Computed values

AgRh [P4/mmm, no. 123]
functional: DFT-PBEsol
net magnetic moment μ: 0.3 μ_B/atom

ordered CsI0.5Br0.5 [Pmma, no. 51], 2 + 2 superlattice
functional: PET-OMat-S (machine-learned potential)
mean atomic volume: 47 Å³ per atom